Computed values

Task: estimate the DFT-PBEsol result for BaSrRu<sub>2</sub>O<sub>6</sub> (#44).
Answer: unit-cell volume 245.9 Å³, number of atoms in the cell 20 and volume per atom 12.30 Å³

Q: What does MACE-MPA-0 (machine-learned potential) give for Ru<sub>4</sub>FeAl<sub>3</sub> (#123)?
A: The unit-cell volume (Z = 1) is 108.0 Å³ and the volume per atom is 13.50 Å³.

Task: estimate the r2SCAN+U result for Zn<sub>7</sub>Ni<sub>8</sub>FeO<sub>16</sub> (#166).
Answer: unit-cell volume (hexagonal axes) 909.1 Å³, number of formula units Z 3 and volume per atom 9.470 Å³

Task: estimate the PET-MAD-S 1.6 (machine-learned potential) result for In<sub>3</sub>AlGaP<sub>3</sub>As<sub>2</sub> (#8).
Answer: unit-cell volume 489.9 Å³ and number of formula units Z 2

Task: estimate the HSEsol+SOC result for ScYPt<sub>2</sub> (#123).
Answer: unit-cell volume 75.49 Å³, number of formula units Z 1 and volume per atom 18.87 Å³

Q: What does PET-OMat-S (machine-learned potential) give for MgGa<sub>2</sub>Te<sub>4</sub> (#42)?
A: The unit-cell volume is 927.9 Å³ and the number of formula units Z is 4.

Task: estimate the DFT-r2SCAN result for La<sub>2</sub>CoIn<sub>8</sub> (#123).
Answer: unit-cell volume 272.1 Å³ and number of atoms in the cell 11

Task: estimate the DFT (LDA) result for SnGa<sub>2</sub>O<sub>4</sub> (#40).
Answer: unit-cell volume (Z = 4) 403.0 Å³

Task: estimate the r2SCAN+SOC result for CuGa<sub>2</sub>Te<sub>4</sub> (#111).
Answer: unit-cell volume (7 atoms) 207.1 Å³ and volume per atom 29.59 Å³

Q: What does r2SCANh give for Hg2Zn3S5 (Imm2)?
A: The unit-cell volume is 436.8 Å³ and the number of formula units Z is 2.

Q: What does rigid-ion Morse (force field) give for SnSi2O6 (C2)?
A: The unit-cell volume (Z = 2) is 266.8 Å³.

Task: estimate the DFT-PBE result for CuAl2-type diiron boride.
Answer: unit-cell volume (Z = 4) 107.9 Å³ and volume per atom 8.990 Å³

Q: What does DFT-PBEsol give for Cd<sub>2</sub>Hg<sub>3</sub>S<sub>3</sub>Se<sub>2</sub> (#44)?
A: The unit-cell volume is 528.6 Å³ and the number of atoms in the cell is 20.

Q: What does DFT-r2SCAN give for Zr<sub>3</sub>NiRuRhIn<sub>3</sub> (#174)?
A: The unit-cell volume (Z = 1) is 166.9 Å³.

Task: estimate the DFT-HSE06 result for Mg<sub>2</sub>SbN<sub>3</sub> (#9).
Answer: unit-cell volume (Z = 4) 321.1 Å³ and volume per atom 13.38 Å³

Q: What does r2SCAN+D4 give for WTe<sub>2</sub> (tungsten ditelluride) (#11)?
A: The unit-cell volume (Z = 2) is 164.5 Å³.

Q: What does DFT-HSE06 give for Sr<sub>3</sub>Ga<sub>4</sub>O<sub>9</sub> (#35)?
A: The unit-cell volume is 1404 Å³, the number of formula units Z is 6 and the volume per atom is 14.62 Å³.

Q: What does B3LYP give for ZrO<sub>2</sub> (zirconium dioxide) (#137)?
A: The unit-cell volume is 69.36 Å³ and the number of formula units Z is 2.

Q: What does DFT (LDA) give for Li2HfN2 (P-3m1)?
A: The unit-cell volume (Z = 1) is 47.84 Å³ and the volume per atom is 9.568 Å³.

Q: What does MACE-MPA-0 (machine-learned potential) give for CrMn3 (Pm-3m)?
A: The unit-cell volume is 45.99 Å³, the number of atoms in the cell is 4 and the volume per atom is 11.50 Å³.

Task: estimate the DFT-r2SCAN result for Ho2Pt9Ge3 (C2/c).
Answer: unit-cell volume 933.5 Å³ and number of atoms in the cell 56

Q: What does rigid-ion Morse (force field) give for SnSiGe<sub>2</sub>O<sub>8</sub> (#2)?
A: The unit-cell volume is 116.7 Å³, the number of formula units Z is 1 and the volume per atom is 9.726 Å³.

Q: What does rev-vdW-DF2 give for α-lead(II) oxide (#129)?
A: The unit-cell volume (4 atoms) is 81.95 Å³ and the volume per atom is 20.49 Å³.

Q: What does PET-OMat-S (machine-learned potential) give for InAlPSb (#156)?
A: The unit-cell volume (4 atoms) is 111.8 Å³ and the volume per atom is 27.94 Å³.

Q: What does DFT (LDA) give for W<sub>2</sub>MoSi<sub>2</sub> (#127)?
A: The unit-cell volume (10 atoms) is 139.2 Å³ and the volume per atom is 13.92 Å³.

Task: estimate the DFT-r2SCAN result for Hg<sub>9</sub>Te<sub>5</sub> (#156).
Answer: unit-cell volume 468.4 Å³ and number of atoms in the cell 14

Q: What does MACE-MPA-0 (machine-learned potential) give for Zr<sub>8</sub>Fe<sub>3</sub>Ni (#89)?
A: The unit-cell volume (Z = 1) is 223.6 Å³ and the volume per atom is 18.63 Å³.

Q: What does DFT-r2SCAN give for Co<sub>6</sub>H (#148)?
A: The unit-cell volume (hexagonal axes) is 197.8 Å³ and the number of atoms in the cell is 21.

Task: estimate the r2SCAN+rVV10 result for Li<sub>3</sub>BiTe<sub>3</sub> (#148).
Answer: unit-cell volume (hexagonal axes) 1203 Å³ and number of atoms in the cell 42

Task: estimate the DFT (LDA) result for MgAuP (#189).
Answer: unit-cell volume (Z = 3) 151.2 Å³

Q: What does BLYP give for Ga<sub>3</sub>AlPAs<sub>3</sub> (#156)?
A: The unit-cell volume is 196.2 Å³ and the number of formula units Z is 1.

Task: estimate the DFT-PBE result for SrCu<sub>2</sub>Ga (#166).
Answer: unit-cell volume (hexagonal axes, Z = 3) 256.0 Å³